Simulation summary

When rhombohedral niobium molybdenum selenide (Nb4MoSe10) (No. 160) is calculated with r2SCAN+rVV10, the density of states at the Fermi level is 0.32 per eV per atom.
We ran r2SCAN with spin–orbit coupling on C17H11LaO11 (P-1) and found that its valence-band spin splitting is 0.00 meV, its valence-band spin-splitting constant is 0.00 eV Å, its conduction-band spin splitting is 0.00 meV and its conduction-band spin-splitting constant α is 0.00 eV Å.